{"compound": "Cs2YPuS4", "space_group": "P2/m, No. 10", "method": "r2SCAN+rVV10 shifted to the HSE06 gap", "refractive index in the long-wavelength limit": 2.20, "high-frequency dielectric constant": 4.84, "refractive index at a wavelength of 589 nm": 2.42, "long-wavelength birefringence": 0.140, "birefringence value (Δn) at λ = 589 nm": 0.288, "photon energy at which the direct absorption coefficient reaches 1 μm⁻¹ [eV]": 2.08}
{"compound": "xenotime yttrium phosphate", "space_group": "I41/amd, No. 141", "method": "r2SCAN meta-GGA", "V_zz at the Y nucleus [×10²¹ V/m²]": -2.85, "(V_xx − V_yy)/V_zz at the Y site": 0.00, "V_zz at the P nucleus [×10²¹ V/m²]": -0.88, "(V_xx − V_yy)/V_zz at the P site": 0.00, "V_zz at the O nucleus [×10²¹ V/m²]": 9.00, "(V_xx − V_yy)/V_zz at the O site": 0.15}
{"compound": "Ti5MnGa2", "space_group": "I4/mmm, No. 139", "method": "r2SCAN meta-GGA", "Im ε_inter at ħω = 3 eV": 17, "Im ε_inter at ħω = 5 eV": 8.2}
{"compound": "Zr2Fe2RhIrAl2", "space_group": "P-4m2", "method": "r2SCAN meta-GGA", "shortest Zr–Fe distance [Å]": 2.66, "shortest Zr–Rh distance [Å]": 2.66, "shortest Fe–Al distance [Å]": 2.67, "shortest Ir–Al distance [Å]": 2.67}
{"compound": "Na2VS2F", "space_group": "C2/m, No. 12", "method": "HSE06 hybrid DFT", "net spin moment [μ_B/atom]": 0.00}
{"compound": "YTiB4", "space_group": "Immm", "method": "HISS", "density of states N(E) averaged over approximately E_F ± 0.2 eV [states/eV per atom]": 0.173}
{"compound": "Ba3Cu2Zn2As4", "space_group": "P-3m1, No. 164", "method": "r2SCAN+rVV10", "electron occupation of the 4s subshell per arsenic atom": 1.8, "DOS-weighted average of E − E_F over occupied As 4s states [eV]": -11.00, "electron occupation of the 4p subshell per arsenic atom": 4.7, "DOS-weighted average of E − E_F over occupied As 4p states [eV]": -2.86}
{"compound": "MgGa2SnAs4", "space_group": "I-42m, No. 121", "system": "point defect Al_Sn, in the growth that favours it most", "method": "r2SCAN+rVV10 with HSE06 band edges", "ΔH_f (E_F = E_VBM + E_g/2) [eV]": 0.41}
{"compound": "NbRh5Pt6", "space_group": "Immm, No. 71", "method": "r2SCAN meta-GGA", "unscreened Drude plasma frequency ħω_p [eV]": 4.29, "minimum unscreened plasma energy over polarizations [eV]": 3.97, "Q_LSP (−ε′/ε″) at 633 nm": 0.52, "solar energy absorption of an opaque layer [%]": 24, "visible light transmittance of a 10 nm film [%]": 11, "width of the energy range where the principal components of Re ε differ in sign [eV]": 0.00}
{"compound": "Sc6Ir5Sn", "space_group": "Immm", "method": "r2SCAN meta-GGA", "unscreened Drude plasma frequency ħω_p [eV]": 3.56, "minimum unscreened plasma energy over polarizations [eV]": 3.21, "lowest volume plasmon energy E_p [eV]": 13.43, "Q_LSP (−ε′/ε″) at 633 nm": 0.57, "solar energy absorption of an opaque layer [%]": 40, "visible light transmittance of a 10 nm film [%]": 46}
{"compound": "TlErMgBr6", "space_group": "P-31c, No. 163", "method": "r2SCAN+rVV10", "remark": "4f levels left out", "energy above the ground-state hull [meV per atom]": 25, "crystal density [g/cm³]": 4.84, "energy of formation including the spin-orbit interaction [eV per atom]": -1.690}
{"compound": "CsV2OS2", "space_group": "P4/mmm, No. 123", "method": "r2SCAN meta-GGA", "electron occupation of the 3p subshell per sulfur atom": 4.9, "DOS-weighted average of E − E_F over occupied S 3p states [eV]": -3.74}